First-principles data

Q: What does r2SCAN give for In2Al2As3P (Pm)?
A: The volume of the unit cell (8 atoms) is 198.3 Å³.

Q: What does vdW-DF2 give for scandium indium oxide (ScInO3) (Pmn21, #31)?
A: The unit cell volume (20 atoms) is 251.2 Å³.

Task: estimate the PBE0 result for Cl4Te (C2/c, #15) (remark: it relaxed far from the starting structure).
Answer: unit cell volume (80 atoms) 3154 Å³

Task: estimate the PBEsol result for bismuth telluride (Bi2Te3) (R-3c, #167).
Answer: unit cell volume (hexagonal axes) 1118 Å³, number of atoms in the cell 30 and volume per atom 37.28 Å³

Task: estimate the PET-OMat-S (machine-learned potential) result for CaInLaGa (F-43m).
Answer: unit cell volume 451.3 Å³, number of atoms in the cell 16 and volume per atom 28.21 Å³

Task: estimate the r2SCAN+rVV10 result for I6PdSe2 (P-1, #2).
Answer: unit-cell volume 330.5 Å³, number of atoms in the cell 9 and volume per atom 36.72 Å³

Q: What does PBEsol give for sodium lithium tin chloride (NaLiSn2Cl6) (R3, #146)?
A: The unit cell volume (hexagonal axes) is 784.3 Å³ and the number of formula units Z is 3.

Q: What does PBEsol give for Fe2O12Te3 (P21/c, #14) (remark: not the ground state)?
A: The cell volume V (68 atoms) is 1032 Å³ and the volume per atom is 15.17 Å³.

Q: What does PBEsol give for Sr2CaMgCl8 (Immm)?
A: The unit cell volume (Z = 2) is 682.9 Å³.

Task: estimate the PBEsol result for ordered Hg0.5Cd0.5Te (I-42d, #122).
Answer: unit-cell volume 549.3 Å³, number of atoms in the cell 16 and volume per atom 34.33 Å³

Task: estimate the r2SCAN result for yttrium palladium silver germanide (YPdAgGe2) (I-4m2, #119).
Answer: volume of the unit cell (Z = 2) 187.8 Å³

Task: estimate the r2SCAN+rVV10 result for ytterbium bromide (YbBr2) (Pbca, #61).
Answer: volume of the conventional unit cell (Z = 8) 686.2 Å³